Simulation summary

Crystal & Symmetry & Method & Remark & Magnetic moment [μB per formula unit] \\
\hline
Fe$_{7}$Pt$_{2}$Ga & Cmmm & DFT (r2SCAN) & - & 20.47 \\
Fe$_{2}$MnSi & P4/mmm & DFT (r2SCAN) & - & 7.22 \\
NiAlW2O8 & P1 & r2SCAN+U & - & 0.00 \\
Hg4In5Te & C2/m & r2SCAN+rVV10 & - & 0.00 \\
BaHg$_{2}$Tl$_{2}$ & I4/mmm & DFT (r2SCAN) & - & 0.00 \\
NiSi$_{2}$ & Pnnm & DFT (r2SCAN) & - & 0.00 \\
Ti$_{3}$Ag$_{5}$ & P4/mmm & DFT-PBEsol & another spin order may be lower & 1.58 \\
Cu$_{3}$Co$_{4}$Ge$_{2}$ & P$\bar{3}$m1 & HISS & another spin order may be lower & 7.80 \\
CsTl3Sn4S6 & P21 & DFT (r2SCAN) & - & 0.00 \\
FeNb$_{11}$O$_{12}$ & I4/mmm & r2SCAN+U & - & 0.00 \\
CsSnVO$_{4}$ & P3m1 & r2SCAN+rVV10 & - & 0.00 \\
Ag$_{8}$Mg$_{15}$Al$_{8}$SnTe$_{32}$ & I$\bar{4}$ & DFT (r2SCAN) & - & 0.00 \\
Li$_{2}$MgGeTe$_{4}$ & I$\bar{4}$2m & DFT (r2SCAN) & - & 0.00 \\
CdI$_{2}$ & R$\bar{3}$m & HSE06+D3 & - & 0.00 \\
Sc$_{2}$RhIr$_{4}$AlB$_{2}$ & P4/mbm & DFT (r2SCAN) & - & 0.00 \\
UFeAs$_{2}$ & P4/nmm & DFT (r2SCAN) & - & 0.00 \\
LiCu$_{2}$F$_{6}$ & P321 & TPSS & another spin order may be lower & 3.00 \\
Cr7IrTa8O32 & P-1 & r2SCAN+U & the magnetic order is undecided & 3.00 \\
LiBN2H6 & P1 & hybrid DFT (HSE06) & - & 0.00 \\
Ti$_{2}$TaC$_{3}$ & P$\bar{3}$m1 & DFT (r2SCAN) & - & 0.00 \\
LiNbN$_{2}$ & Pnma & r2SCAN+rVV10 & - & 0.00 \\
LiZn$_{3}$InS$_{5}$ & I$\bar{4}$ & r2SCAN+rVV10 & - & 0.00 \\
LiOsCl$_{6}$ & P$\bar{1}$ & DFT (r2SCAN) & - & 0.00 \\
Ca$_{3}$Hf$_{2}$O$_{7}$ & Cmcm & DFT (r2SCAN) & - & 0.00 \\
Cs2LuO2F & Cmcm & HSEsol & - & 0.00 \\
CoCu7Al6 & R-3m & DFT (r2SCAN) & - & 0.00 \\
Pb$_{2}$TiRuO$_{6}$ & P4/mmm & DFT-PBE & another spin order may be lower & 0.78 \\
Li6Mn5O12 & P-31m & r2SCAN+U & the magnetic order is undecided & 5.00 \\
Co$_{3}$Ga$_{2}$ & P4/mmm & DFT (r2SCAN) & the magnetic order is undecided & 2.42 \\
Rh$_{3}$Cu$_{2}$Pd & P$\bar{6}$2m & DFT (LDA) & - & 0.00 \\
PuIr$_{2}$Si$_{2}$ & P4/nmm & DFT (r2SCAN) & not the ground state & 5.13 \\
VO & F$\bar{4}$3m & N12 & not the ground state & 1.80 \\